Computed values

DFT-r2SCAN run on Hf2V3Cr [R-3m] finished: reflectance (450 nm) = 56 %, reflectance (550 nm) = 62 %, reflectance (633 nm) = 64 %, reflectance (650 nm) = 63 %
r²SCAN+U run on RbLaPuBr6 [P-31c] finished: volume = 42.2 Å³ per atom
RPA@r²SCAN run on Pb3SnO6 [R-3] finished: energy of formation = -1.32 eV per atom
DFT-HSE06 run on BeZn4S4Se [R3m] finished: calculated band gap = 3.03 eV
DFT-HSE06 run on neodymium formate (Nd(HCO2)3) [R3m] finished: electronic permittivity = 2.82, refractive index = 1.68, birefringence = 0.018, reflectance below the gap = 0.064, electronic polarisability = 11.9 Å³ per formula unit
DFT-r2SCAN run on Zr6RuBi2 [P-62m] finished: field gradient Vzz (Ru) = 18.1 ×10²¹ V/m², field gradient's asymmetry (Ru) = 0.00, quadrupole coupling size (Ru) = 201 MHz, highest NQR line (Ru) = 60.2 MHz, field gradient Vzz (Bi) = 1.27 ×10²¹ V/m², field gradient's asymmetry (Bi) = 0.00
DFT-r2SCAN run on SrGeF [R-3m] finished: energy of formation = -2.38 eV per atom
r²SCAN+rVV10 run on glassy B–Mg–Si–O (28.2 at.% B, 8.6 at.% Mg, 4.1 at.% Si and 59.1 at.% O) (remark: a learned potential made the glass) finished: mean Born charge (B) = 2.20 e, mean Born charge (Mg) = 2.04 e, mean Born charge (O) = -1.57 e, mean Born charge (Si) = 3.21 e